r2SCAN+rVV10 gives CH₂B₃N₃ (Pmm2, No. 25) a volume of the conventional unit cell of 146.3 Å³ and a number of atoms in the cell of 18.
DFT-PBEsol predicts that LaCoGe (P4/nmm, No. 129) has a volume of the conventional unit cell of 118.8 Å³ and a number of atoms in the cell of 6.